First-principles data

Calculations on WMoSe2S2 [P-6m2] with r2SCAN+rVV10 yield an electron density of states mass of 2.0 m_e, an effective density of conduction states at 300 K of 6.9e+19 per cm³, a distance to the next conduction band of 1.30 eV, a hole mass of 0.81 m_e, a hole density of states mass of 0.87 m_e and an effective density of valence states at 300 K of 2e+19 per cm³.
With r2SCAN+rVV10, we obtain for ZnAl2GeAs4 [I-42m] a volume of 22.5 Å³ per atom.
With RPA@r2SCAN, we obtain for Ni3PdSn3 [Cm] (remark: doubtful: it includes the strain energy of another functional's geometry) a formation energy of -0.20 eV per atom.
Calculations on Ga2GeO4 [Ama2] with r²SCAN yield an electronic permittivity of 3.55, an ionic permittivity of 5.59, a refractive index of 1.88, a birefringence of 0.098, a reflectance below the gap of 0.094 and an electronic polarisability of 11.3 Å³ per formula unit.